Simulation summary

Task: estimate the PET-OMAD-S (machine-learned potential) result for triclinic Li2MgSiSe3S [P1, No. 1].
Answer: volume of the conventional unit cell (8 atoms) 179.8 Å³

Q: What does DFT (LDA) give for monoclinic LuTaO4 [Pc, No. 7]?
A: The volume of the conventional unit cell (Z = 2) is 139.5 Å³.

Q: What does r2SCAN+D4 give for monoclinic GeTe2 [P21/c, No. 14]?
A: The volume of the conventional unit cell is 414.4 Å³, the number of formula units Z is 4 and the volume per atom is 34.53 Å³.

Task: estimate the PET-OMat-S (machine-learned potential) result for orthorhombic HfZrRu3N5 [Imm2, No. 44].
Answer: volume of the conventional unit cell (Z = 2) 216.2 Å³

Task: estimate the BLYP result for monoclinic Sr2Ni6Sn [C2/m, No. 12].
Answer: volume of the conventional unit cell (18 atoms) 320.0 Å³

Q: What does DFT-r2SCAN give for L21 TbCu2In?
A: The volume of the conventional unit cell is 286.6 Å³ and the number of formula units Z is 4.

Q: What does vdW-DF-C09 give for hexagonal CoSe [P63/mmc, No. 194]?
A: The volume of the conventional unit cell is 58.48 Å³ and the number of formula units Z is 2.

Task: estimate the DFT-PBE result for ZrTiPb2 [Pmma] (remark: doubtful).
Answer: volume of the conventional unit cell (8 atoms) 186.1 Å³

Q: What does DFT-r2SCAN give for rhombohedral ThUAs2 [R-3m, No. 166]?
A: The volume of the conventional unit cell (hexagonal axes) is 317.3 Å³ and the number of atoms in the cell is 12.

Q: What does DFT-PBEsol give for monoclinic Ta2NbN3 [Cm, No. 8]?
A: The volume of the conventional unit cell (12 atoms) is 127.7 Å³ and the volume per atom is 10.64 Å³.

Task: estimate the MACE-MPA-0 (machine-learned potential) result for rhombohedral InAl2BAs4 [R3m, No. 160].
Answer: volume of the conventional unit cell (hexagonal axes, 24 atoms) 545.3 Å³

Task: estimate the DFT (LDA) result for calcite-type GaBO3.
Answer: volume of the conventional unit cell (hexagonal axes) 251.1 Å³, number of formula units Z 6 and volume per atom 8.369 Å³

Task: estimate the MS2 result for tetragonal ordered InP0.5As0.25Sb0.25 [P-42m, No. 111].
Answer: volume of the conventional unit cell 226.2 Å³, number of atoms in the cell 8 and volume per atom 28.27 Å³

Task: estimate the DFT-r2SCAN result for TiTa5C4 [C2/m].
Answer: volume of the conventional unit cell (20 atoms) 252.8 Å³

Task: estimate the GFN1-xTB (tight binding) result for zinc-blende AlAs.
Answer: volume of the conventional unit cell (Z = 4) 173.5 Å³ and volume per atom 21.69 Å³

Task: estimate the DFT-PBEsol result for orthorhombic Y2Al3N5 [Immm, No. 71].
Answer: volume of the conventional unit cell (20 atoms) 220.5 Å³ and volume per atom 11.03 Å³

Task: estimate the DFT-HSE06 result for rhombohedral BAl6Sb6As [R3m, No. 160].
Answer: volume of the conventional unit cell (hexagonal axes, 42 atoms) 1125 Å³ and volume per atom 26.79 Å³

Q: What does DFT-PBE give for Sn2GeSiO8 [R3m]?
A: The volume of the conventional unit cell (hexagonal axes, 36 atoms) is 862.1 Å³.

Task: estimate the r2SCAN+rVV10 result for orthorhombic Cs2NaAlAs2 [Ibam, No. 72].
Answer: volume of the conventional unit cell (24 atoms) 730.8 Å³

Q: What does DFT-PBE give for 4H-Cu [P63/mmc, No. 194]?
A: The volume of the conventional unit cell (4 atoms) is 48.06 Å³ and the volume per atom is 12.01 Å³.

Task: estimate the DFT-PBE result for trigonal ordered In0.5Al0.5Sb [P3m1, No. 156].
Answer: volume of the conventional unit cell 397.0 Å³, number of atoms in the cell 12 and volume per atom 33.08 Å³

Task: estimate the DFT-r2SCAN result for monoclinic Sr2ZnTaO6 [C2/m, No. 12].
Answer: volume of the conventional unit cell 252.0 Å³, number of atoms in the cell 20 and volume per atom 12.60 Å³

Task: estimate the r2SCAN+rVV10 result for trigonal HfZrTiTe6 [P3m1, No. 156].
Answer: volume of the conventional unit cell 265.8 Å³ and number of atoms in the cell 9

Task: estimate the PET-MAD-S 1.6 (machine-learned potential) result for CuGaSe2 [I-42m].
Answer: volume of the conventional unit cell 381.9 Å³ and number of atoms in the cell 16

Task: estimate the SevenNet-l3i5+D3(BJ) (machine-learned potential) result for elpasolite Cs2NaLaBr6 [Fm-3m, No. 225].
Answer: volume of the conventional unit cell 1536 Å³ and number of formula units Z 4

Task: estimate the DFT-PBEsol result for corundum-type V2O3 (remark: doubtful).
Answer: volume of the conventional unit cell (hexagonal axes) 281.9 Å³ and number of atoms in the cell 30

Q: What does WC give for cubic AgF [Pm-3m, No. 221]?
A: The volume of the conventional unit cell (Z = 1) is 25.75 Å³ and the volume per atom is 12.87 Å³.

Q: What does DFT-HSE06 give for rhombohedral TaNbW2C3 [R3m, No. 160]?
A: The volume of the conventional unit cell (hexagonal axes, 21 atoms) is 244.7 Å³ and the volume per atom is 11.65 Å³.

Q: What does DFT-r2SCAN give for tetragonal Tm2Pd2In [P4/mbm, No. 127]?
A: The volume of the conventional unit cell is 209.8 Å³ and the number of atoms in the cell is 10.

Q: What does DFT-r2SCAN give for Hf7NbO16 [P1]?
A: The volume of the conventional unit cell (Z = 1) is 265.7 Å³.

Q: What does HSEsol give for tetragonal BeAlGeN3 [P-421m, No. 113]?
A: The volume of the conventional unit cell is 227.0 Å³ and the number of formula units Z is 4.

Task: estimate the rVV10 result for rhombohedral PbHgSe2 [R3m, No. 160].
Answer: volume of the conventional unit cell (hexagonal axes) 406.1 Å³ and number of atoms in the cell 12